Computed values

1. PtReSb (F$\bar{4}$3m, cubic), same cell size and shape as MnPtSb: AM05 min. optical phonon freq. at Γ (imag. as negative) 107.0 cm-1
2. Cs$_{2}$(ClO$_{4}$)$_{2}$·H$_{2}$O (P1, triclinic): r²SCAN+rVV10 density ρ 3.30 g/cm³, decomposition energy (negative if stable) 37 meV per atom, energy of cohesion 3.14 eV per atom
3. wurtzite ZnSe (P63mc): DFT (PBEsol) calculated minimum vertical band gap 1.284 eV; vs observed: band gap 2.83 eV (wurtzite, 300 K, direct)
4. RhScH$_{4}$ (Cmcm, orthorhombic): r2SCAN meta-GGA V/N 8 A^3/atom
5. Al$_{3}$AsSb$_{2}$ (P3m1, trigonal), uniaxial strain ∥ [0001]: +3%: GW (G0W0@LDA) calculated band-gap energy 0.7 eV
6. MoTiB$_{4}$ (Immm, orthorhombic): PBEsol, harmonic minimum PBEsol ω$_{opt}$ at Γ (< 0 if imaginary) 219 cm-1, highest Γ-point phonon frequency without LO-TO splitting (PBEsol) 892 cm-1, PBEsol-calculated frequency of the lowest-lying cell-doubling phonon (negative for an unstable mode) 133 cm-1, PBEsol frequency of the most unstable phonon mode (negative, or 0 if no mode is unstable) 0 cm-1, ω$_{max}$ (PBEsol phonons) 899 cm-1, ⟨ω$_{ph}$⟩ from PBEsol 511 cm-1
7. Y$_{2}$TlO$_{3}$Cl$_{3}$ (P$\bar{3}$m1, trigonal): HSE06 hybrid DFT calculated band-gap energy 2.3 eV
8. lithium hexafluorostannate (Cmce, orthorhombic): DFT (PBE) V/N 15 A^3/atom
9. Ti2RuAl (P4/mmm): PBE+SOC density of states within about 0.2 eV of the Fermi energy 0.964 states/eV per atom, average Fermi velocity 2.228 10⁵ m/s
10. Ba2ThP2S (P63/mmc, #194): r²SCAN+rVV10 bulk elastic modulus 60 GPa
11. BiSbSe$_{2}$Te (R3m, rhombohedral), nanosheet, 2-layer slab: r²SCAN+D3(BJ) cleavage energy 0.4 J/m2
12. Rb2KFeF6 (Fm-3m): r²SCAN+U calculated band-gap energy 4.0 eV
13. TaNb3Ru4 (Cmmm): r2SCAN meta-GGA (remark: doubtful: it includes the strain energy of another functional's geometry) formation enthalpy -0.3 eV per atom
14. yttrium oxyiodide (P4/nmm, tetragonal): r²SCAN with spin-orbit coupling valence-band-edge spin splitting calculated with r²SCAN 0.000 meV, r2SCAN-calculated Rashba SOC parameter α of the VB edge 0.00 eV Å, CB-edge spin splitting Δ$_{c}$ from r2SCAN 0.000 meV, α$_{R}$ (CBM, r2SCAN) 0.00 eV Å, valence-band-edge valley splitting calculated with r²SCAN 0.000 meV
15. graphite (carbon) (P6$_{3}$/mmc, hexagonal), (0001) in-plane biaxial strain of +1%: rev-vdW-DF2 G$_{Hill}$ 118.1 GPa, polycrystalline Young's modulus (Hill) 278.6 GPa, C$_{11}$ 987.1 GPa, C$_{12}$ 151.9 GPa, C$_{13}$ -9.79 GPa, C$_{33}$ 40.63 GPa; vs observed: unstrained C (graphite, P63/mmc): shear modulus 9.7 GPa (polycrystal, 298 K, isotropic graphite, extrapolated to zero porosity), Young's modulus 1000 GPa (single crystal, whisker, tensile along whisker axis), C11 1060 GPa (single crystal, 293 K), C12 180 GPa (single crystal, 293 K), C13 15 GPa (298 K, highly ordered pyrolytic graphite, in air), C33 36.5 GPa (velocity of sound)
16. ScAgS$_{2}$ (R$\bar{3}$m, rhombohedral): MACE-MPA-0 (machine-learned potential) C$_{11}$ 119.8 GPa, C$_{12}$ 51.84 GPa, C$_{13}$ 50.32 GPa, C$_{33}$ 74.64 GPa, C$_{44}$ -9.15 GPa